First-principles data

According to PBE0, NaGaTe2 (P-4m2) (-1% biaxial strain in the (001) plane) has a computed E<sub>gap</sub> of 1.80 eV.